Computed values

r²SCAN predicts that KCaPd2H6 (space group #225) has a volume of the unit cell of 415.2 Å³, a number of atoms in the cell of 40 and a volume per atom of 10.38 Å³.

PBEsol gives CdSnAs2 (space group #115) a cell volume V (Z = 1) of 111.4 Å³.

PBEsol gives Mg2La3Ga (space group #65) a unit cell volume of 338.4 Å³, a number of formula units Z of 2 and a volume per atom of 28.20 Å³.

PBEsol predicts that Ca3CdO4 (space group #221) has a cell volume V of 107.5 Å³ and a number of formula units Z of 1.